Simulation summary

Within DFT-LDA, MoNb in Cmmm is found to have a volume of the conventional unit cell of 63.98 Å³ and a number of atoms in the cell of 4.